When CSi3O8 [P3] is calculated with SevenNet-l3i5 (machine-learned potential), the unit cell volume is 163.6 Å³ and the number of atoms in the cell is 12.
When BaAgO$_2$ [Ama2] is calculated with r2SCAN, the conventional cell volume is 280.0 Å³ and the number of atoms in the cell is 16.
We ran r2SCAN on Mn$_4$AlSnGe [P4/nmm] and found that its volume of the unit cell is 221.9 Å³ and its number of formula units Z is 2.
We ran r2SCAN+U+rVV10 on KNi$_2$TiO$_3$(AsO$_4$) [R-3] and found that its unit-cell volume (hexagonal axes, 72 atoms) is 915.1 Å³.
When Na$_5$(N$_3$)Cl$_4$ [C2/m] is calculated with r2SCAN, the cell volume (Z = 2) is 474.5 Å³.
When NiRhF$_6$ [R-3] is calculated with LDA (remark: doubtful), the volume of the unit cell (hexagonal axes, Z = 3) is 250.2 Å³.
When orthorhombic tungsten ditelluride is calculated with r2SCAN+D3(BJ), the cell volume is 312.8 Å³, the number of formula units Z is 4 and the volume per atom is 26.07 Å³.
We ran PBE on LuPtB [Pnma] and found that its volume of the unit cell (12 atoms) is 181.4 Å³.